DFT (r2SCAN) predicts that alpha-tellurium(IV) oxide in P41212 has a temperature derivative of the conduction band minimum energy at 300 K without thermal expansion of -0.38 meV/K, a zero-point renormalization of the conduction band minimum at fixed lattice parameters of -183 meV and a fixed-lattice ΔE_CBM(300 K) of -255 meV.